First-principles data

Within r²SCAN, KNbO3 in No. 38 (-1.6% biaxial strain in the (010) plane) is found to have a lowest zone-center optical phonon frequency (negative if imaginary) of 160.3 cm⁻¹, an average ε∞ of 4.913 and a directionally averaged long-wavelength refractive index of 2.217. When unstrained KNbO3 (Amm2) is measured, the electronic permittivity is 4.69 and the refractive index is 2.3.
Within LDA, InAl4Sb5 in No. 82 is found to have a lowest zone-center optical phonon frequency (negative if imaginary) of 66.60 cm⁻¹.
Within r²SCAN, YNi3Mn2 in No. 191 is found to have a lowest zone-center optical phonon frequency (negative if imaginary) of 44.54 cm⁻¹.
SrMg2H6 in No. 123 (at 12 GPa) was studied in MACE-MPA-0 (machine-learned potential), where its lowest zone-center optical phonon frequency (negative if imaginary) equals -181.3 cm⁻¹.